## ordered HfVSi$_{0.5}$Ge$_{0.5}$ [I4mm, tetragonal]
PBEsol+DMFT results
electronic specific heat coefficient: 4.401 mJ/(mol K²)

## NbMoN [P4/nmm, tetragonal]
PBEsol+DMFT results
electronic specific heat coefficient: 2.088 mJ/(mol K²)

## La$_{3}$VSb$_{5}$ [P6$_{3}$/mcm, hexagonal]
PBEsol+DMFT results
electronic specific heat coefficient: 78.579 mJ/(mol K²)

## TiFeRh$_{4}$Zn$_{2}$ [P4/mmm, tetragonal]
r2SCAN results
distance to the convex hull: 0.0 meV/atom
cohesive energy: 4.89 eV per atom
density of states at the Fermi level: 0.18 per eV per atom
unenhanced Sommerfeld coefficient γ: 3.28 mJ/(mol K²)
theoretical density: 9.91 g/cm^3

## SrRhGa$_{2}$ [R$\bar{3}$m, rhombohedral]
r2SCAN results
distance to the convex hull: 67 meV/atom
cohesive energy: 3.87 eV per atom
density of states at the Fermi level: 0.49 per eV per atom
unenhanced Sommerfeld coefficient γ: 4.60 mJ/(mol K²)
theoretical density: 6.24 g/cm^3

## NiCu [Pm$\bar{3}$m, cubic], in the PdCu lattice
PBEsol+DMFT results
electronic specific heat coefficient: 28.24 mJ/(mol K²)

## SrMg$_{2}$PtGa [I4mm, tetragonal]
r2SCAN results
distance to the convex hull: 54 meV/atom
cohesive energy: 3.36 eV per atom
density of states at the Fermi level: 0.50 per eV per atom
unenhanced Sommerfeld coefficient γ: 5.90 mJ/(mol K²)
theoretical density: 5.80 g/cm^3
energy of formation including the spin-orbit interaction: -0.598 eV per atom

## Y$_{2}$W$_{2}$Ge$_{2}$C [C2/m, monoclinic]
r2SCAN results
distance to the convex hull: 51 meV/atom
cohesive energy: 6.21 eV per atom
density of states at the Fermi level: 0.25 per eV per atom
unenhanced Sommerfeld coefficient γ: 4.13 mJ/(mol K²)
theoretical density: 9.21 g/cm^3
energy of formation including the spin-orbit interaction: -0.550 eV per atom

## BaZn3Sb3 [P63/m]
r2SCAN+rVV10 results
distance to the convex hull: 103 meV/atom
cohesive energy: 2.63 eV per atom
density of states at the Fermi level: 0.38 per eV per atom
unenhanced Sommerfeld coefficient γ: 6.16 mJ/(mol K²)
theoretical density: 5.42 g/cm^3
energy of formation including the spin-orbit interaction: -0.395 eV per atom

## W$_{3}$CoB$_{4}$ [Pmm2, orthorhombic]
r2SCAN results
distance to the convex hull: 85 meV/atom
cohesive energy: 6.99 eV per atom
density of states at the Fermi level: 0.34 per eV per atom
unenhanced Sommerfeld coefficient γ: 6.40 mJ/(mol K²)
theoretical density: 13.89 g/cm^3
energy of formation including the spin-orbit interaction: -0.301 eV per atom

## Rh2Cm2O7 [Fd-3m]
r2SCAN results
distance to the convex hull: 0.0 meV/atom
cohesive energy: 5.63 eV per atom
density of states at the Fermi level: 0.28 per eV per atom
unenhanced Sommerfeld coefficient γ: 0.78 ×10⁻⁴ k_B/K per atom
theoretical density: 9.90 g/cm^3
total magnetic moment: 12 μB per formula unit

## Sr2Ca2Ru4SiGe3 [I4mm], +1.6% biaxial strain in the (001) plane
PBEsol+DMFT results
electronic specific heat coefficient: 10.16 mJ/(mol K²)